DFT (r2SCAN) gives amorphous Zr52.5Cu17.9Ni14.6Al10Ti5 (remark: a learned potential made the glass) a vibrational entropy at 300 K of 4.28 k_B per atom and a zero-point energy of 29.2 meV/atom.
r2SCAN+rVV10 gives melt-quenched amorphous Zn₀.₅Sn₀.₃₈Ga₀.₁₂Ox (remark: a learned potential made the glass) a vibrational entropy at 300 K of 2.56 k_B per atom and a zero-point energy of 64.1 meV/atom.
r2SCAN+rVV10 gives melt-quenched amorphous silicon boron yttrium oxynitride (Si₀.₆₅B₀.₂₉Y₀.₀₆O₀.₉₅₁N₀.₅₈₃) (remark: a learned potential made the glass) a vibrational entropy at 300 K of 1.46 k_B per atom and a zero-point energy of 113 meV/atom.
r2SCAN+rVV10 gives amorphous Sb31Ge7Se62 (remark: a learned potential made the glass) a vibrational entropy at 300 K of 5.27 k_B per atom and a zero-point energy of 23.3 meV/atom.
r2SCAN+rVV10 gives melt-quenched amorphous Hf₀.₆₇Zr₀.₂₅Al₀.₀₈Ox (remark: a learned potential made the glass) a vibrational entropy at 300 K of 2.33 k_B per atom and a zero-point energy of 69.3 meV/atom.
r2SCAN+rVV10 gives melt-quenched amorphous Ti₀.₈₅Pb₀.₀₈Nb₀.₀₇Ox (remark: a learned potential made the glass) a vibrational entropy at 300 K of 2.21 k_B per atom and a zero-point energy of 72.1 meV/atom.
DFT (r2SCAN) predicts that a-Fe₀.₇₆Hf₀.₁₆Cr₀.₀₈ (remark: a learned potential made the glass) has a vibrational entropy at 300 K of 3.88 k_B per atom and a zero-point energy of 33.2 meV/atom.
r2SCAN+rVV10 predicts that melt-quenched amorphous tin zinc oxide (Zn/(Sn+Zn) = 0.43) (remark: a learned potential made the glass) has a vibrational entropy at 300 K of 2.51 k_B per atom and a zero-point energy of 64.9 meV/atom.